Computed values

half-Heusler TiPtGe in F-43m, No. 216 was studied in PET-MAD-S 1.6 (machine-learned potential), where its cell volume (Z = 4) equals 210.5 Å³ and its volume per atom equals 17.54 Å³. Hf4Co5Zn in P4/mmm was studied in r²SCAN, where its cell volume (Z = 1) equals 150.7 Å³. α-silver vanadium trioxide in C2/c, No. 15 was studied in r²SCAN+rVV10, where its cell volume equals 587.6 Å³ and its number of atoms in the cell equals 40. In2Ga2AlAs5 in R3m was studied in PET-MAD-S 1.6 (machine-learned potential), where its cell volume (hexagonal axes) equals 751.8 Å³ and its number of formula units Z equals 3. Within r²SCAN, SrCaMgAl3Si3P in Pm, No. 6 is found to have a cell volume (10 atoms) of 220.7 Å³ and a volume per atom of 22.07 Å³. Within r²SCAN, LiPrSb in P4/nmm, No. 129 is found to have a cell volume (Z = 2) of 152.6 Å³. alpha-ThSi2-type lanthanum digermanide was studied in r²SCAN+rVV10, where its cell volume equals 285.7 Å³ and its number of formula units Z equals 4. Na3Er4CuPd24O32 in Imm2, No. 44 was studied in GGA-PBEsol, where its cell volume equals 1492 Å³ and its number of atoms in the cell equals 128. Pb4MgS2Se3 in R-3m, No. 166 was studied in PBE0, where its cell volume (hexagonal axes) equals 793.8 Å³ and its number of atoms in the cell equals 30. Within HSE06+D3, rock-salt scandium(III) nitride in Fm-3m, No. 225 is found to have a cell volume (Z = 4) of 87.60 Å³. Sc3Al2B3O12 in Ia-3d, No. 230 was studied in r²SCAN, where its cell volume (160 atoms) equals 1346 Å³. SrSi2 in Pnma was studied in PET-OMAD-S (machine-learned potential), where its cell volume (Z = 8) equals 587.1 Å³. Within GGA-PBEsol, YCr2Ge2 in I4/mmm, No. 139 is found to have a cell volume of 167.4 Å³ and a number of formula units Z of 2. Co4NiCu in P-6, No. 174 was studied in DFT-LDA, where its cell volume (Z = 1) equals 60.99 Å³. BiNi3S3 in C2 was studied in r²SCAN, where its cell volume equals 490.3 Å³ and its number of atoms in the cell equals 28. Within GGA-PBEsol, ScKF4 in P4/mmm, No. 123 is found to have a cell volume of 79.95 Å³ and a number of atoms in the cell of 6. Within AM05, Li2ScGaTe4 in I-4 is found to have a cell volume of 517.0 Å³ and a number of atoms in the cell of 16. ErPt3 in Pm-3m was studied in HSEsol, where its cell volume (Z = 1) equals 65.04 Å³ and its volume per atom equals 16.26 Å³. K6TcAs4 in P63mc, No. 186 was studied in r²SCAN, where its cell volume (22 atoms) equals 738.5 Å³. Rb2NaMoCl6 in P-6m2, No. 187 was studied in r²SCAN, where its cell volume (20 atoms) equals 565.0 Å³ and its volume per atom equals 28.25 Å³. Within GGA-PBE, ScCoSi2 in Pnma, No. 62 is found to have a cell volume (16 atoms) of 225.0 Å³. Within PET-OMAD-S (machine-learned potential), Mg3Sr3As4P2 in P-62m, No. 189 (remark: doubtful: the cells may differ in a second way, such as a distortion that only some of them made, so their differences needn't come from the stated change) is found to have a cell volume of 290.7 Å³ and a number of atoms in the cell of 12. Within GGA-PBE, fluorite-type SiO2 in Fm-3m is found to have a cell volume (Z = 4) of 96.12 Å³. Within r²SCAN+rVV10, LaPdH4 in P-6, No. 174 is found to have a cell volume of 72.12 Å³, a number of atoms in the cell of 6 and a volume per atom of 12.02 Å³. Within r²SCAN, MoO3 in P63/m is found to have a cell volume of 369.4 Å³ and a number of formula units Z of 6. Within PBE+D3, rock-salt lithium chloride is found to have a cell volume of 130.9 Å³ and a number of formula units Z of 4. Within r²SCAN+rVV10, spinel tricobalt tetraselenide in Fd-3m, No. 227 is found to have a cell volume (56 atoms) of 980.6 Å³. Within r²SCAN+rVV10, C5H5ClNO4Re in P21/c, No. 14 is found to have a cell volume of 807.8 Å³ and a number of atoms in the cell of 68. Within GGA-PBE, Mn2BS4 in Fd-3m, No. 227 is found to have a cell volume of 784.0 Å³ and a number of atoms in the cell of 56. Within DFT-LDA, PbZnTe2 in P-4m2 is found to have a cell volume (4 atoms) of 143.6 Å³ and a volume per atom of 35.90 Å³. Within r²SCAN, NbW in Cmmm is found to have a cell volume of 67.00 Å³ and a number of formula units Z of 2. Co2ZnSi in P4/mmm, No. 123 was studied in GGA-PBEsol, where its cell volume (4 atoms) equals 43.16 Å³ and its volume per atom equals 10.79 Å³.